First-principles data

compound & symmetry & method & remark & result \\
\hline
orthorhombic CuRh2Ba2 & Immm & r2SCAN meta-GGA & - & net magnetic moment 0.00 μB/formula unit \\
orthorhombic CuCsO & Cmcm & r2SCAN+rVV10 & - & net moment 0.00 μB/formula unit \\
MoNb3CrN5 & Imm2 & r2SCAN meta-GGA & another spin order may be lower & magnetic moment per formula unit 2.82 μB \\
hexagonal InCuTi & P6_3/mmc & r2SCAN meta-GGA & - & net moment m per formula unit 0.00 μB \\
orthorhombic CoFe2 & Fmmm & r2SCAN meta-GGA & another spin order may be lower & total magnetic moment 7.16 μB per formula unit \\
monoclinic ZnMg3O4 & Cm & r2SCAN meta-GGA & - & magnetic moment per formula unit 0.00 μB \\
Ni3Fe2Cu3 & Cmmm & WC & another spin order may be lower & magnetic moment per formula unit 7.92 μB \\
tetragonal AlGa2N3 & P-4m2 & r2SCAN meta-GGA & - & magnetic moment 0.00 μB per formula unit \\
NiCo2MnO6 & R3 & r2SCAN+U & - & magnetic moment per formula unit 0.00 μB \\
trigonal Mg2O3H2 & P-3m1 & r2SCAN+rVV10 & - & magnetic moment per formula unit 0.00 μB \\
rhombohedral Bi3Au8Sr & R3m & r2SCAN+rVV10 & - & magnetic moment 0.00 μB/formula unit \\
Ta2Mo3Fe & R-3m & GGA-PBEsol & another spin order may be lower & magnetic moment 2.02 μB per formula unit \\
Fe3Cu2 & R-3m & HSE06 hybrid DFT & not the ground state & net magnetic moment 8.69 μB per formula unit \\
rhombohedral Cu2CoCa & R3m & SOGGA & another spin order may be lower & net magnetic moment 0.93 μB/formula unit \\
monoclinic In15LaTe8Se16 & Cm & HSEsol & - & total magnetic moment per formula unit 0.00 μB \\
triclinic RuZr6O & P-1 & r2SCAN meta-GGA & - & net moment per formula unit 0.00 μB \\